When an interstitial hydrogen atom in S₃Sb₂ (#2) (under the most favorable growth conditions for the defect) is calculated with r2SCAN+rVV10 with HSE06 band edges (remark: further charges may be stable), the charge-state +1 formation energy (EF at the VB maximum) is -0.07 eV and the charge-state -1 formation energy (EF at the VB maximum) is 2.96 eV.
We ran r2SCAN with HSE06 band edges on a substitutional fluorine impurity at the oxygen site in alpha-quartz O₂Si (#154) (under the most favorable growth conditions for the defect) and found that its charge-state +1 formation energy (EF at the VB maximum) is -2.83 eV, its charge-state 0 formation energy (EF at the VB maximum) is 2.61 eV and its charge-state -1 formation energy (EF at the VB maximum) is 7.62 eV.
We ran r2SCAN with HSE06 band edges on an oxygen vacancy in B₂Ba₂MgO₆ (#166) (under the most favorable growth conditions for the defect) and found that its charge-state +2 formation energy (EF at the VB maximum) is -3.96 eV, its charge-state +1 formation energy (EF at the VB maximum) is -1.38 eV, its charge-state 0 formation energy (EF at the VB maximum) is 1.92 eV, its charge-state -1 formation energy (EF at the VB maximum) is 7.10 eV and its charge-state -2 formation energy (EF at the VB maximum) is 12.51 eV.
We ran r2SCAN with HSE06 band edges on a silver-on-gallium antisite defect in tetragonal AgGaS₂ (under the most favorable growth conditions for the defect) and found that its charge-state -2 formation energy (EF at the VB maximum) is 3.47 eV.
We ran r2SCAN with HSE06 band edges on an interstitial hydrogen atom in ordered Ga₀.₇₅Al₀.₂₅N (#215) (under the most favorable growth conditions for the defect) and found that its charge-state +1 formation energy (EF at the VB maximum) is 0.06 eV and its charge-state -1 formation energy (EF at the VB maximum) is 5.66 eV.
We ran r2SCAN with HSE06 band edges on a cadmium-on-rubidium antisite defect in CdCsH₅Rb₂ (#140) (equilibrated with the crystal's decomposition phases) and found that its charge-state +1 formation energy (EF at the VB maximum) is -0.59 eV, its charge-state 0 formation energy (EF at the VB maximum) is 2.14 eV and its charge-state -1 formation energy (EF at the VB maximum) is 4.08 eV.
When the oxygen self-interstitial in Ag₂CO₃ (#11) (equilibrated with the crystal's decomposition phases) is calculated with r2SCAN with HSE06 band edges, the charge-state -2 formation energy (EF at the VB maximum) is 4.31 eV.
When a substitutional phosphorus impurity at the carbon site in B₂C₂Ca (#140) (under the most favorable growth conditions for the defect) is calculated with r2SCAN with HSE06 band edges, the charge-state +1 formation energy (EF at the VB maximum) is 1.61 eV and the charge-state 0 formation energy (EF at the VB maximum) is 2.58 eV.
When Al on Mg's site in chalcopyrite MgSiP2 (I-42d) (in the growth that favours it most) is calculated with r2SCAN with HSE06 band edges (remark: further charges may be stable), the charge-state +1 formation energy (EF at the VB maximum) is -0.96 eV and the charge-state 0 formation energy (EF at the VB maximum) is 0.99 eV.
We ran r2SCAN with HSE06 band edges on a bromine vacancy in BBa₂BrO₃ (#164) (under the most favorable growth conditions for the defect) and found that its charge-state +1 formation energy (EF at the VB maximum) is -2.79 eV, its charge-state 0 formation energy (EF at the VB maximum) is 0.34 eV, its charge-state -1 formation energy (EF at the VB maximum) is 4.70 eV, its charge-state -2 formation energy (EF at the VB maximum) is 9.96 eV and its charge-state -3 formation energy (EF at the VB maximum) is 15.30 eV.
When a samarium vacancy in BaO₅PtSm₂ (#127) (under the most favorable growth conditions for the defect) is calculated with r2SCAN with HSE06 band edges (remark: further charges may be stable), the charge-state -2 formation energy (EF at the VB maximum) is 4.28 eV and the charge-state -3 formation energy (EF at the VB maximum) is 5.30 eV.